Simulation summary

monoclinic MgCd3STe3 [Pm]
functional: HSE06 hybrid DFT
unit cell volume: 257.3 Å³
number of atoms in the cell: 8
volume per atom: 32.16 Å³

orthorhombic C3H20N4Te10 [Fmm2]
functional: r²SCAN+rVV10
volume of the unit cell (Z = 4): 2738 Å³

cubic Na7LiSe4 [P-43m]
functional: GGA-PBE
unit cell volume: 309.0 Å³
number of formula units Z: 1

vacancy-ordered double perovskite K2TiCl6 [Fm-3m]
functional: GGA-PBEsol
conventional cell volume (Z = 4): 917.2 Å³
volume per atom: 25.48 Å³

tetragonal Au6PNbS8 [P-4m2]
functional: SevenNet-l3i5 (machine-learned potential)
volume of the conventional unit cell (Z = 1): 480.4 Å³

hexagonal Sr4Nb2O9 [P63/m]
functional: HSE06 hybrid DFT
unit-cell volume: 469.2 Å³
number of atoms in the cell: 30

orthorhombic LiAlGeO4 [Imma]
functional: HSE06 hybrid DFT
conventional cell volume (Z = 4): 259.8 Å³

tetragonal NaClF [I4/mmm]
functional: GGA-PBEsol
cell volume V: 203.9 Å³
number of formula units Z: 4

tetragonal AgGaSe2 [P-4m2]
functional: r2SCAN meta-GGA
conventional cell volume: 99.32 Å³
number of atoms in the cell: 4
volume per atom: 24.83 Å³

rhombohedral SnGe4S5 [R3m]
functional: GGA-PBEsol
cell volume (hexagonal axes): 604.1 Å³
number of formula units Z: 3

Zr2S2SeTe [P3m1]
functional: rVV10
cell volume: 155.2 Å³
number of atoms in the cell: 6

MgZn2S2Se [P3m1]
functional: PET-OMAD-S+D3(BJ) (machine-learned potential)
conventional cell volume (6 atoms): 124.3 Å³

tetragonal YNiPb3 [I4/mmm]
functional: r2SCAN meta-GGA
unit cell volume (20 atoms): 511.0 Å³

monoclinic LiAgO2 [C2/m]
functional: r2SCAN meta-GGA
volume of the unit cell (8 atoms): 86.88 Å³

rhombohedral ordered Ge0.75Si0.25O2 [R-3]
functional: rigid-ion Morse (force field)
conventional cell volume (hexagonal axes, 36 atoms): 313.1 Å³
volume per atom: 8.698 Å³

Si5C7 [P1]
functional: GGA-PBE
unit cell volume (12 atoms): 112.1 Å³

Sr2Ag2AsPO8 [Amm2]
functional: MACE-MPA-0 (machine-learned potential)
unit cell volume: 427.7 Å³
number of formula units Z: 2

monoclinic In2BiSbO4 [P2/m]
functional: SevenNet-0 (machine-learned potential)
unit cell volume (8 atoms): 136.1 Å³

NaHgTe [C2/m]
functional: r2SCAN meta-GGA
cell volume V (Z = 4): 401.6 Å³
volume per atom: 33.47 Å³

monoclinic Sr2Ca4TeSe5 [C2]
functional: HSE06 hybrid DFT
unit cell volume (Z = 2): 691.2 Å³
volume per atom: 28.80 Å³

PuPt2Si2 [P4/nmm]
functional: PET-OMat-S (machine-learned potential)
remark: not the ground state
unit-cell volume (10 atoms): 176.0 Å³

orthorhombic Pd5CuHg3 [Cmmm]
functional: r2SCAN meta-GGA
conventional cell volume (Z = 4): 585.7 Å³

hexagonal NdPtIn [P-62m]
functional: r2SCAN meta-GGA
unit cell volume (Z = 3): 207.5 Å³

orthorhombic Y3Ni4Pb4 [Immm]
functional: MACE-MPA-0 (machine-learned potential)
cell volume (Z = 2): 466.0 Å³